First-principles data

At the LDA+SOC level, LaPo2Y in P4/mmm (remark: doubtful: it includes the strain energy of another functional's geometry) shows an energy of mixing from LaPo and YPo in the Fm-3m structure of 25.77 meV/atom.